Crystal	Symmetry	Theory	Remark	Result
CoV3(PO4)6	P1, #1	r²SCAN+U	-	elastic modulus c45 0.3 GPa; elastic modulus c46 5.2 GPa; elastic modulus c56 5.5 GPa
C12H6CdF2N2O4	C2/c, #15	r²SCAN+rVV10	elastically unstable	elastic modulus c44 -2.6 GPa; elastic modulus c55 28.6 GPa; elastic modulus c66 13.6 GPa; elastic modulus c15 9.3 GPa; elastic modulus c25 -1.0 GPa; elastic modulus c35 23.5 GPa
CoAsP	P21, #4	DFT-r2SCAN	-	elastic modulus c11 328 GPa; elastic modulus c12 54.7 GPa; elastic modulus c13 80.6 GPa; elastic modulus c22 394 GPa; elastic modulus c23 53.8 GPa; elastic modulus c33 324 GPa
LaNiGa	C2/m, #12	DFT-r2SCAN	-	elastic modulus c44 40.4 GPa; elastic modulus c55 21.8 GPa; elastic modulus c66 47.3 GPa; elastic modulus c15 17.0 GPa; elastic modulus c25 7.0 GPa; elastic modulus c35 -19.2 GPa
FeP4O11	P-1	r²SCAN+U	-	elastic modulus c45 2.0 GPa; elastic modulus c46 -1.4 GPa; elastic modulus c56 0.1 GPa
MgMn2Si4O12	C2, #5	r²SCAN+U	-	elastic modulus c46 -11.3 GPa
TiNiZnIn	F-43m, #216	DFT-r2SCAN	-	elastic modulus c11 159 GPa; elastic modulus c12 122 GPa; elastic modulus c44 71.1 GPa
Ta2NbAlB8	P6/mmm, #191	DFT-r2SCAN	-	elastic modulus c11 595 GPa; elastic modulus c12 59.1 GPa; elastic modulus c13 169 GPa; elastic modulus c33 382 GPa; elastic modulus c44 118 GPa